{"compound": "BiCoO3", "space_group": "Pnma", "method": "HSE06", "sizes of the largest moments within atomic spheres (Co) [μB]": 3.00, "expt.": "BiCoO3 (tetragonal, P4mm): ordered moment = 2.93 μB (for Co, 300 K)"}
{"compound": "Ca2IrH5", "space_group": "I4mm", "method": "HSE06", "lowest optical phonon at the zone centre (negative if imaginary) [cm⁻¹]": 150.9}
{"compound": "TaRuSi", "space_group": "Ima2", "method": "r²SCAN", "unscreened plasma energy of free electrons [eV]": 2.04, "least unscreened plasma energy over polarisations [eV]": 1.32, "lowest plasmon [eV]": 23.24, "sunlight absorbed by an opaque piece [%]": 45, "daylight through a 10 nm film [%]": 16, "width of hyperbolic range [eV]": 0.00}
{"compound": "C6H8Cl2N4S2", "space_group": "P2_1/c", "method": "r2SCAN+rVV10", "computed least direct gap [eV]": 2.97}
{"compound": "Rb2BiPaO6", "space_group": "Fm-3m", "method": "r²SCAN", "electrons per atom (filled shells, Pa 6d)": 1.7, "band centre from the valence band top (filled shells, Pa 6d) [eV]": -2.49, "electrons per atom (filled shells, Pa 5f)": 1.5, "band centre from the valence band top (filled shells, Pa 5f) [eV]": -1.47, "electrons per atom (filled shells, O 2p)": 4.8, "band centre from the valence band top (filled shells, O 2p) [eV]": -1.48}
{"compound": "PdSCl2", "space_group": "P-1", "method": "r2SCAN+rVV10 shifted to the HSE06 gap", "refractive index at 589 nm (at 24° from a)": 2.40, "refractive index at 589 nm (at 36° from b)": 2.73, "refractive index at 589 nm (nearly perpendicular to the ab plane)": 2.89}
{"compound": "4H-SiC", "system": "P–B complex (PSi–BC)", "method": "HSE06", "remark": "shallow levels aren't counted", "highest stable charge [e]": 1, "lowest stable charge [e]": 0}
{"compound": "alpha-SrGeO3", "method": "HSE06", "electronic permittivity": 2.78, "refractive index": 1.67, "birefringence": 0.070, "reflectance below the gap": 0.062, "electronic polarisability [Å³ per formula unit]": 7.09}
{"compound": "SrPtPuO6", "space_group": "P-31c", "method": "r²SCAN", "electron density of states mass [m_e]": 11, "effective density of conduction states at 300 K [per cm³]": 9.7e+20, "distance to the next conduction band of its spin [eV]": 0.00, "distance to the conduction bottom of the other spin [eV]": 0.62, "hole mass [m_e]": 12, "hole density of states mass [m_e]": 5.0}
{"compound": "CaSb3O(PO4)3", "space_group": "P2_1/m", "method": "r²SCAN", "energy above hull [meV/atom]": 138, "cohesive energy [eV/atom]": 4.92, "density [g/cm³]": 3.86, "formation energy with spin-orbit coupling [eV/atom]": -2.072}
{"compound": "cotunnite-type SnCl2", "space_group": "Pnma", "method": "r2SCAN+rVV10 and r2SCAN", "electron Frohlich coupling": 5.39, "electron polaron binding [meV]": 134, "hole Frohlich coupling": 5.43, "hole polaron binding [meV]": 139, "mean longitudinal polar phonon [meV]": 23}
{"compound": "WNi4Al", "space_group": "F-43m", "system": "on the lattice of WMn4Al", "method": "r²SCAN", "remark": "doubtful", "bulk modulus [GPa]": 192}